{"compound": "rhombohedral Ni3Rb2GeF12", "space_group": "No. 166", "method": "PBE+U", "unit cell volume (hexagonal axes) [Å³]": 835.4, "number of formula units Z": 3}